Simulation summary

HfCrPtO6 (space group P4_2nm)
functional: r²SCAN + SOC
orbital moments (spins along c, Pt): 0.000 μB
orbital moments (spins along c, Cr): -0.056 μB
orbital moments (spins along a, Cr): -0.028 μB

FeUBr6 (space group C2/m)
functional: r²SCAN+U+rVV10
hole density of states mass: 13 m_e
effective density of valence states at 300 K: 1.2e+21 per cm³
distance to the next valence band of its spin: 0.01 eV

AuAgPtY (space group F-43m)
functional: DFT-r2SCAN
calculated band gap with spin-orbit coupling: 0.00 eV

P63/mmc C(0001) on Pnna GeAsSe(001)
functional: r²SCAN+rVV10
shortest distance across: 3.29 Å
interface dipole: -0.17 eV